formula  symmetry  system  functional  remark  result
AlVO4  P2/c  -  LDA  -  hole mass (harmonic mean over directions) 0.940 m_e
HfTi7O16  P1, no. 1  uniaxially strained by -2% along [001]  GGA-PBEsol  -  hole mass (harmonic mean over directions) 1.576 m_e; energy relative to the unstrained cell 2.302 meV/atom; uniaxial stress, positive in tension -3.125 GPa
Li2Au2SnPbO4  C2, no. 5  -  r²SCAN  -  hole mass (harmonic mean over directions) 0.524 m_e
Pb2SnI6  R-3m, no. 166  -  r²SCAN+rVV10  doubtful  hole mass (harmonic mean over directions) 1.986 m_e
LiLuTe2  R-3m, no. 166  -  GGA-PBEsol  -  hole mass (harmonic mean over directions) 0.329 m_e; shear modulus (Hill average) 24.00 GPa; Young's modulus (Hill average) 59.24 GPa; elastic constant C11 78.89 GPa; elastic constant C12 20.36 GPa
LaLuSc2Se6  P3m1, no. 156  uniaxially strained by -1.5% along [1-100]  GGA-PBEsol  -  hole mass (harmonic mean over directions) 0.275 m_e; energy relative to the unstrained cell -0.331 meV/atom; uniaxial stress, positive in tension 0.204 GPa
YCd2NbO6  R3  -  r²SCAN  -  hole mass (harmonic mean over directions) 2.330 m_e
Na2SiO3 (sodium metasilicate)  Cmc2_1, no. 36  -  r²SCAN+rVV10  doubtful  hole mass (harmonic mean over directions) 3.229 m_e
Al2Ga2S5Se  C2, no. 5  -  SCAN  -  hole mass (harmonic mean over directions) 0.647 m_e
Cd4Al2AsPN8  Pm, no. 6  -  mBEEF  doubtful  hole mass (harmonic mean over directions) 1.482 m_e
SrInAs  P3m1, no. 156  -  GGA-PBEsol  -  hole mass (harmonic mean over directions) 0.273 m_e; shear modulus (Hill average) 21.92 GPa; Young's modulus (Hill average) 55.35 GPa; elastic constant C11 76.26 GPa; elastic constant C12 23.18 GPa
Cu2InAlS2Se2  P1  at 1.5 GPa  r²SCAN  -  hole mass (harmonic mean over directions) 0.506 m_e